First-principles data

rock-salt SrS (space group Fm-3m) | r²SCAN | unit-cell volume (8 atoms) 220.7 Å³
cubic elpasolite Rb2KVF6 | GGA-PBE | unit-cell volume (Z = 4) 715.0 Å³ | volume per atom 17.88 Å³
Nb6C2ON3 (space group Cm) | r²SCAN | unit-cell volume 281.1 Å³ | number of formula units Z 2
Ba9TeSe2 (space group C2/m) | PET-OMAD-S (machine-learned potential) | unit-cell volume (24 atoms) 1248 Å³
Ga2Al2N3As (space group Cmm2) | r²SCAN | unit-cell volume 214.2 Å³ | number of formula units Z 2
Ag2BaSiS4 (space group I-42m) | r²SCAN+rVV10 | unit-cell volume (16 atoms) 361.9 Å³ | volume per atom 22.62 Å³
ZnAlAsSe (space group R3m) | PBEsol+D3(BJ) | unit-cell volume (hexagonal axes, 12 atoms) 264.0 Å³
CsY4SnSe4 (space group R-3m) | r²SCAN | unit-cell volume (hexagonal axes) 861.9 Å³ | number of atoms in the cell 30
CuAuSn (space group I4/mmm) | MACE-MPA-0 (machine-learned potential) | unit-cell volume (12 atoms) 226.5 Å³
Ta6InSb (space group Pm-3) | GGA-PBEsol | unit-cell volume 145.0 Å³ | number of atoms in the cell 8
BaAu2Zn2 (space group I4/mmm) | PET-OMAD-S (machine-learned potential) | unit-cell volume 221.2 Å³ | number of formula units Z 2 | volume per atom 22.12 Å³
In4P2AsSb (space group Pmm2) | PET-OMat-S (machine-learned potential) | unit-cell volume 236.8 Å³ | number of formula units Z 1 | volume per atom 29.60 Å³
LiCoMn3O8 (space group P2_13) | r²SCAN+U | unit-cell volume 522.1 Å³ | number of formula units Z 4
AgBi2Se3Cl (space group P2_1/m) | r²SCAN+rVV10 | unit-cell volume (14 atoms) 355.9 Å³
Sc2Cr2Co15 (space group R-3m) | r²SCAN | unit-cell volume (hexagonal axes) 703.4 Å³ | number of atoms in the cell 57
Ba2AgO (space group Cmme) | r²SCAN+rVV10 | unit-cell volume 541.8 Å³ | number of formula units Z 4
LaCoGa2Bi (space group P4/mmm) | PET-OMat-S (machine-learned potential) | unit-cell volume 116.1 Å³ | number of atoms in the cell 5 | volume per atom 23.22 Å³
B2 RuSi | SevenNet-0 (machine-learned potential) | unit-cell volume (2 atoms) 25.41 Å³
Ga3AlN4 (space group P3m1) | GGA-PBEsol | unit-cell volume 89.11 Å³ | number of formula units Z 1
MgCd3Zn4O8 (space group Pm) | MACE-MPA-0 (machine-learned potential) | unit-cell volume 223.9 Å³ | number of formula units Z 1
Sn4Si3Ge (space group P3m1) | GGA-PBEsol | unit-cell volume (8 atoms) 217.7 Å³
V2Ir3Ga (space group P4/mmm) | SevenNet-l3i5 (machine-learned potential) | unit-cell volume 84.64 Å³ | number of formula units Z 1
Zn6S5O (space group Pm) | GGA-PBEsol | unit-cell volume (12 atoms) 214.1 Å³
W2Mo2S7Se (space group Pm) | PBE+D3(BJ) | unit-cell volume 212.3 Å³ | number of atoms in the cell 12 | volume per atom 17.69 Å³
tetradymite (Bi2Te2S) | PBE+D3(BJ) | unit-cell volume (hexagonal axes, 15 atoms) 456.8 Å³
CdMg3ZnS2Te3 (space group Cm) | MACE-MPA-0 (machine-learned potential) | unit-cell volume (20 atoms) 586.7 Å³
Sn4C3Ge (space group P3m1) | PW91 | unit-cell volume (8 atoms) 155.4 Å³
SnSbTe3 (space group P2_1/m) | r²SCAN+rVV10 | unit-cell volume 324.8 Å³ | number of formula units Z 2
Rb3UNp3S8 (space group R-3m) | r²SCAN+rVV10 | unit-cell volume (hexagonal axes) 1358 Å³ | number of formula units Z 3
YScIn2N4 (space group P4/mmm) | rVV10 | unit-cell volume (Z = 1) 107.6 Å³
TbAu2Al2 (space group P4/nmm) | r²SCAN | unit-cell volume (10 atoms) 194.4 Å³ | volume per atom 19.44 Å³
ReNiAs (space group F-43m) | GGA-PBEsol | unit-cell volume (12 atoms) 175.9 Å³